DFT results

When Pm on Te's site in Ge(TeO3)2 (space group P21/c) is calculated with r²SCAN with HSE06 band edges (remark: further charges may be stable), the emission bandwidth at 300 K for electron capture by a center of charge 0 is 0.67 eV.
We ran r²SCAN with HSE06 band edges on an O self-interstitial (Oᵢ) in ordered Mg₀.₁₂₅Zn₀.₈₇₅O (space group Cm) (remark: further charges may be stable) and found that its emission bandwidth at 300 K for electron capture by a center of charge +1 is 0.58 eV.
When a Na dopant on a Ca site (Na_Ca) in cubic perovskite CsCaF₃ (space group Pm3̄m) is calculated with r²SCAN with HSE06 band edges (remark: further charges may be stable), the emission bandwidth at 300 K for electron capture by a center of charge 0 is 1.00 eV.
When a Cu self-interstitial (Cuᵢ) in CuTiPSe₅ (space group P1̄) is calculated with r²SCAN+rVV10 with HSE06 band edges, the emission bandwidth at 300 K for hole capture by a center of charge 0 is 0.25 eV.
We ran r²SCAN with HSE06 band edges on an O vacancy defect (Vac_O) in alpha-CuGaO₂ (remark: further charges may be stable) and found that its emission bandwidth at 300 K for electron capture by a center of charge +1 is 0.43 eV.
When a Sn dopant on a Bi site (Sn_Bi) in Ag₃BiO₃ (space group I4₁) (site multiplicity 8, Wyckoff letter b, coordinates 0.1, 0.78, 0.63) is calculated with r²SCAN with HSE06 band edges, the emission bandwidth at 300 K for hole capture by a center of charge -1 is 0.39 eV.
We ran r²SCAN+rVV10 with HSE06 band edges on a W self-interstitial (Wᵢ) in 3R-WSe₂ (remark: further charges may be stable) and found that its emission bandwidth at 300 K for hole capture by a center of charge 0 is 0.20 eV.
We ran r²SCAN with HSE06 band edges on a Si dopant on an Al site (Si_Al) in ordered Ga₀.₅Al₀.₅F₃ (space group R3̄) (remark: further charges may be stable) and found that its emission bandwidth at 300 K for hole capture by a center of charge 0 is 1.00 eV.
We ran r²SCAN+rVV10 with HSE06 band edges on a S vacancy defect (Vac_S) in Pt₂SnS₆ (space group C2/m) (atomic position 4i: 0.33, 0, 0.9) (remark: further charges may be stable) and found that its emission bandwidth at 300 K for hole capture by a center of charge 0 is 0.32 eV.
When a Sr vacancy defect (Vac_Sr) in Sr₂MgMoO₆ (space group I4/m) is calculated with r²SCAN with HSE06 band edges (remark: further charges may be stable), the emission bandwidth at 300 K for electron capture by a center of charge -1 is 0.62 eV.
We ran r²SCAN with HSE06 band edges on Er replacing Cu in enargite-type Cu3PS4 (site 2a at 0 0.15 0) and found that its emission bandwidth at 300 K for hole capture by a center of charge +1 is 0.32 eV.
When Cl on O's site in CaO2 (space group C2/c) is calculated with r²SCAN with HSE06 band edges, the emission bandwidth at 300 K for electron capture by a center of charge 0 is 0.79 eV.
We ran r²SCAN with HSE06 band edges on Se vacancy in Ge4Se3S (space group Pmn21) (site 4b at 0.25 0.27 0.95) (remark: further charges may be stable; By its imaginary polar vibration the perfect crystal would distort at 0 K, and these numbers are for the undistorted form) and found that its emission bandwidth at 300 K for electron capture by a center of charge +2 is 0.34 eV.
We ran DD-RSH-CAM on Fe in an interstitial position (Feᵢ) in Dy₂O₃ (space group Ia3̄) and found that its emission bandwidth at 300 K for electron capture by a center of charge +3 is 0.76 eV.
We ran r²SCAN with HSE06 band edges on a Cl dopant on a F site (Cl_F) in K₂GeF₆ (space group P3̄m1) (remark: further charges may be stable) and found that its emission bandwidth at 300 K for electron capture by a center of charge +1 is 0.86 eV.
We ran DD-RSH-CAM on Cu in an interstitial position (Cuᵢ) in c-In₂O₃ and found that its emission bandwidth at 300 K for hole capture by a center of charge +1 is 0.70 eV.
We ran r²SCAN with HSE06 band edges on a N dopant on a S site (N_S) in KAg₅S₃ (space group P6̄2c) (6h site at (0.45, 0.22, 0.25)) and found that its emission bandwidth at 300 K for hole capture by a center of charge -1 is 0.34 eV.
When antisite Mg on the Ba sublattice (Mg_Ba) in BaMgO₂ (space group Cmcm) is calculated with r²SCAN with HSE06 band edges, the emission bandwidth at 300 K for electron capture by a center of charge +1 is 0.57 eV.
We ran HSE06 on a Ge dopant on an As site (Ge_As) in AlAs and found that its emission bandwidth at 300 K for electron capture by a center of charge 0 is 0.34 eV.
We ran r²SCAN with HSE06 band edges on a Sr vacancy defect (Vac_Sr) in SrAl₂S₄ (space group Fddd) (site multiplicity 8, Wyckoff letter b, coordinates 0.12, 0.12, 0.62) (remark: further charges may be stable) and found that its emission bandwidth at 300 K for electron capture by a center of charge -1 is 0.45 eV.
When F on S's site in CuAlGeS4 (space group I-4) is calculated with r²SCAN with HSE06 band edges, the emission bandwidth at 300 K for hole capture by a center of charge -1 is 0.35 eV.
When an O vacancy defect (Vac_O) in PdSeO₃ (space group P2₁/m) (Wyckoff 4f, x = 0.3, y = 0.54, z = 0.29) is calculated with r²SCAN+rVV10 with HSE06 band edges, the emission bandwidth at 300 K for hole capture by a center of charge -1 is 0.29 eV.
When a Bi dopant on a Ti site (Bi_Ti) in anatase TiO₂ (space group I4₁/amd) is calculated with r²SCAN with HSE06 band edges, the emission bandwidth at 300 K for hole capture by a center of charge -1 is 0.58 eV.
We ran r²SCAN with HSE06 band edges on a Zr dopant on a Sc site (Zr_Sc) in ScNbO₄ (space group Pnc2) (remark: further charges may be stable) and found that its emission bandwidth at 300 K for hole capture by a center of charge 0 is 0.62 eV.
When antisite Ga on the La sublattice (Ga_La) in orthorhombic perovskite LaGaO₃ is calculated with r²SCAN with HSE06 band edges, the emission bandwidth at 300 K for hole capture by a center of charge -2 is 0.73 eV.
When H in an interstitial position (Hᵢ) in BaPd(SO₄)₂ (space group C2/m) is calculated with r²SCAN with HSE06 band edges, the emission bandwidth at 300 K for hole capture by a center of charge 0 is 0.70 eV.
When N on O's site in Ba2Nb2O7 (space group Cmc21) (site 4a at 0 0.15 0.98) is calculated with r²SCAN with HSE06 band edges, the emission bandwidth at 300 K for electron capture by a center of charge 0 is 0.71 eV.
When a Sr vacancy defect (Vac_Sr) in paracelsian-type SrGa₂Si₂O₈ is calculated with r²SCAN with HSE06 band edges (remark: further charges may be stable), the emission bandwidth at 300 K for electron capture by a center of charge -1 is 0.78 eV.
When a vanadium dopant on a Cu site in Cu₂CdGeTe₂Se₂ (space group C2) is calculated with r²SCAN+rVV10 with HSE06 band edges (remark: further charges may be stable), the emission bandwidth at 300 K for electron capture by a center of charge +2 is 0.23 eV.
We ran r²SCAN with HSE06 band edges on a N dopant on an O site (N_O) in Ba₈In₈O₁₉ (space group Cm) (site multiplicity 4, Wyckoff letter b, coordinates 0.22, 0.11, 0.26) and found that its emission bandwidth at 300 K for hole capture by a center of charge -1 is 0.50 eV.
We ran r²SCAN with HSE06 band edges on a Nb dopant on a Hf site (Nb_Hf) in Na₂HfSi₂O₇ (space group P1̄) and found that its emission bandwidth at 300 K for hole capture by a center of charge 0 is 0.81 eV.
When an As dopant on a Se site (As_Se) in Ag₂SiSe₃ (space group P2₁/c) (reduced coordinates (0.34, 0.18, 0.02), position 4e) is calculated with r²SCAN with HSE06 band edges, the emission bandwidth at 300 K for electron capture by a center of charge 0 is 0.27 eV.